Calculated properties

Crystal	Space group	Functional	Result
IrRu2W	Ama2	MACE-MPA-0 (machine-learned potential)	unit cell volume 233.5 Å³; number of atoms in the cell 16; volume per atom 14.59 Å³
Au5BiS4	P-1	PBEsol	unit cell volume (Z = 1) 222.5 Å³; volume per atom 22.25 Å³
CsLaNaO5Ta	P4/nmm	r2SCANh	volume of the unit cell (Z = 2) 292.5 Å³
As2BiCu3P	P-6m2	r2SCAN	volume of the conventional unit cell 171.6 Å³; number of formula units Z 1; volume per atom 24.52 Å³
Mn2S8TiV	P-1	r2SCAN+rVV10	unit cell volume (12 atoms) 219.8 Å³
AuPdPt4	P2/m	r2SCAN	volume of the unit cell 93.33 Å³; number of formula units Z 1; volume per atom 15.56 Å³
Ag3GdLi6	C2/m	r2SCAN	unit cell volume 754.0 Å³; number of atoms in the cell 40; volume per atom 18.85 Å³
Al5CuO8	F-43m	r2SCAN	conventional cell volume 514.1 Å³; number of atoms in the cell 56; volume per atom 9.180 Å³
L12 Pt3Sn	Pm-3m	LAK	conventional cell volume (Z = 1) 68.16 Å³; volume per atom 17.04 Å³
NNb	P-62m	PBE	volume of the conventional unit cell 68.83 Å³; number of atoms in the cell 6; volume per atom 11.47 Å³
As2NiO8V2	P2_1/c	PBE+U	unit cell volume 331.2 Å³; number of atoms in the cell 26
O5PV	Pmmn	r2SCAN	cell volume (28 atoms) 381.9 Å³
S4Sn3Te2	P-3m1	rVV10	volume of the unit cell 239.7 Å³; number of atoms in the cell 9
CaScCu2Ga2	P-3m1	MACE-MPA-0 (machine-learned potential)	conventional cell volume 114.2 Å³; number of atoms in the cell 6; volume per atom 19.03 Å³
antifluorite K2Se	Fm-3m	PBEsol	volume of the conventional unit cell (Z = 4) 442.2 Å³; volume per atom 36.85 Å³
Bi2Pt3Zn3	Pmm2	PET-OMat-S (machine-learned potential)	cell volume (8 atoms) 152.3 Å³